Computed values

Sr2Au3Bi (space group Fmmm, no. 69), neutral Au_i center, 36-atom supercell, referenced to the pure elements by GGA-PBEsol => formation energy 0.80 eV
LaAu2Zn2 (space group Fmmm, no. 69) by r²SCAN => cell volume per atom 20.9 A^3/atom
CrN (space group I4/mmm, no. 139), -3% strain along [100], no Poisson relaxation by DFT-LDA => net magnetization 0.00 μB per atom
CsErTa6Br18 (space group P-31c, no. 163) by r2SCAN+rVV10 (remark: 4f levels left out) => ΔE_hull 0.0 meV/atom, density 6.41 g/cc, E_form (SOC) -1.293 eV atom⁻¹
Nb6CrGa2 (space group P-62m, no. 189) by r²SCAN => interband contribution to ε2 at 0.5 eV 95, interband contribution to ε2 at 0.75 eV 75, interband contribution to ε2 at 1 eV 46, interband contribution to ε2 at 1.25 eV 33, interband contribution to ε2 at 1.5 eV 32, interband contribution to ε2 at 2 eV 24
cubic double perovskite Sr2AlTaO6, +1.5% (110) biaxial strain, out-of-plane dimension fixed by PET-OMAD-S (machine-learned potential) => strain energy 6.709 meV/atom, average of the two in-plane principal stresses (tension taken as positive) 5.899 GPa
CrMn3Ni2 (space group Amm2) by r²SCAN => theoretical energy gap 0.00 eV
KLiIn2Br8 (space group I-4m2, no. 119) by r2SCAN+rVV10 => formation energy per atom -1.19 eV atom⁻¹
LaTlS2 (space group R-3m, no. 166), at the lattice parameters of ErTlS2 by GGA-PBEsol => theoretical minimum direct band gap 1.519 eV
LuPt2Si (space group Pnma) by r²SCAN => density 14.63 g/cc, energy relative to competing phases -13 meV/atom, cohesive energy 6.33 eV atom⁻¹, electronic density of states at the Fermi level N(EF) 0.34 per eV per atom
Bi7Cu4S12 (space group C2/m, no. 12) by r²SCAN => density of states at the Fermi energy 0.13 per eV per atom
Ca4Te3Br2 (space group C2/m, no. 12) by r2SCAN+rVV10 => formation energy per atom -2.01 eV atom⁻¹
Ti3NiGa2 (space group P4/mmm) by r²SCAN => bulk resistivity times mean free path along the axis where the product is largest 32.2 ×10⁻¹⁶ Ω m²
La3Gd5O12 (space group I2_12_12_1, no. 24) by r²SCAN => rms vibrational amplitude of lanthanum along a single axis at T = 0 K 0.033 Å, rms vibrational amplitude of gadolinium along a single axis at T = 0 K 0.030 Å, rms vibrational amplitude of oxygen along a single axis at T = 0 K 0.058 Å
TiBi (space group P4/nmm) by r2SCAN+rVV10 => real part ε1 of the complex permittivity for 633 nm light 2.3, dielectric loss factor ε″ at 633 nm wavelength 16
FeVO4-IV by r2SCAN+U => energy separation to the next valence band of the same spin 0.16 eV
ErNiO2 (space group R-3m, no. 166) by HSE (remark: not the ground state) => net magnetization 0.50 μB per atom
MnAu5Ga (space group Cmcm, no. 63) by r²SCAN => cell volume per atom 17.7 A^3/atom
SrIrGe (space group P213) by r²SCAN => density of states at the Fermi level with spin-orbit coupling 0.69 per eV per atom
SrAs2O6 (space group P-31m, no. 162), Ni_As center by r2SCAN with HSE06 band edges => unpaired electron number in the q = +1 state 2, unpaired electron number in the q = 0 state 1, unpaired electron number in the q = -1 state 0.00, unpaired electron number in the q = -2 state 1, unpaired electron number in the q = -3 state 2
HfTi4Te8 (space group C2, no. 5) by r2SCAN+rVV10 => μ0M 0.11 T, spin polarization ratio at the Fermi level 45 %
PtC10N2H10Cl4 (space group C2/m, no. 12) by HSE => theoretical lowest direct bandgap 2.01 eV, theoretical electronic band gap Eg with SOC included 1.74 eV, theoretical Eg^dir (with SOC) 1.74 eV
CdZnGe2As4 (space group I-4), (110) surface, ending in CdGeAs2 over As and, on the other side, ending in As over ZnGe by r²SCAN => mean E_surf 0.63 J/m2, mean tensile surface stress averaged over in-plane directions 0.8 N/m
Ag5Au2Zn4 (space group C2/m) by r²SCAN => interband contribution to ε2 at 3 eV 6.5, interband contribution to ε2 at 5 eV 3.7
Sr4RhNbO8 (space group Cmmm) by r²SCAN => RMS atomic displacement (Nb, a axis, 298 K) 0.051 Å, Nb rms displacement from equilibrium along b, ⟨u_b²⟩^(1/2), at 298 K 0.065 Å, rms displacement of Nb along c at 298 K 0.051 Å, RMS atomic displacement (O, a axis, 298 K) 0.096 Å, O rms displacement from equilibrium along b, ⟨u_b²⟩^(1/2), at 298 K 0.087 Å, rms displacement of O along c at 298 K 0.095 Å
LiSmGe (space group P-62m, no. 189) by HSE => ratio of a-axis electrical conductivity to relaxation time at room temperature without doping 2.2 ×10¹⁸ per Ω m s, ratio of a-axis electrical conductivity to relaxation time at 600 K without doping 4.3 ×10¹⁸ per Ω m s, ratio of a-axis electrical conductivity to relaxation time at 900 K without doping 6.4 ×10¹⁸ per Ω m s, σcc/τ at zero doping and T = 300 K 14 ×10¹⁸ per Ω m s, σcc/τ at zero doping and T = 600 K 26 ×10¹⁸ per Ω m s, σcc/τ at zero doping and T = 900 K 38 ×10¹⁸ per Ω m s
spinel Ni2GeO4, +2% (001) biaxial strain, out-of-plane dimension fixed by GGA-PBEsol => largest local magnetic moment (spin contribution) 1.566 μ_B, strain energy 10.72 meV/atom, average of the two in-plane principal stresses (tension taken as positive) 8.312 GPa; vs experiment: unstrained Ni2GeO4 (cubic, Fd-3m): ordered moment 2.2 μB (for Ni, 4.2 K)
YRh2IrGa4 (space group R-3m, no. 166) by r²SCAN => Rh–Ga nearest-neighbor distance 2.55 Å, Ir–Ga nearest-neighbor distance 2.58 Å, Y–Ga nearest-neighbor distance 2.97 Å
SrZnAl2O5 (space group C2) by GGA-PBEsol => bulk modulus 105 GPa
Cu3Au(111) on an Al-terminated Ti2AlN(0001) (211 MAX structure) substrate by r2SCAN+rVV10 (remark: this method failed its lab check) => interfacial work of separation 3.09 J/m2, Wad (capped at 2γ_metal) 3.09 J/m2, contact angle (CA) 26 deg
Ag2CuIn (space group P4/mmm, no. 123) by DFT-LDA => density of states N(E) averaged over approximately EF ± 0.2 eV 0.277 states/eV per atom, average band velocity magnitude at EF 11.88 10⁵ m/s, GH 31.72 GPa, Young's modulus (Voigt–Reuss–Hill average) 87.97 GPa, elastic stiffness constant C11 149.5 GPa, elastic stiffness constant C12 130.4 GPa
Y3PO3 (space group C2/m, no. 12), positive charge carriers (holes) by r2SCAN with spin–orbit coupling => thermoelectric power at 600 K and a carrier density of 1e+18 cm⁻³ 648 μV/K, thermoelectric power at 600 K and a carrier density of 1e+19 cm⁻³ 450 μV/K, thermoelectric power at 600 K and a carrier density of 1e+20 cm⁻³ 256 μV/K, thermoelectric power at 600 K and a carrier density of 1e+21 cm⁻³ 82 μV/K